{"formula": "NaLi3Hg2O4", "sg": "Cm", "xc": "a learned potential, on a structure that the potential relaxed and DFT didn't", "volume by a learned potential, on a structure that it relaxed and DFT didn't [Å³ per atom]": 15.65, "formation energy by a learned potential, on a structure that it relaxed and DFT didn't [eV per atom]": -1.420, "energy above rivals by a learned potential, on a structure that it relaxed and DFT didn't [meV per atom]": 49}